Computed values

crystal & method & Schottky barrier to the conduction band [eV] \\
\hline
Hf-terminated orthorhombic perovskite-structured strontium hafnate (101) with a gold(001) overlayer & r2SCAN+rVV10 with HSE06 band edges & 3.00 \\